Computed values

compound	space group	system	theory	isochoric heat capacity [MJ/(m³ K)]
LiAlB14	Imma	at 600 K	r2SCAN meta-GGA	4.37
CsZn₂(BO₃)Cl₂	R32	at 300 K	r2SCAN meta-GGA	1.39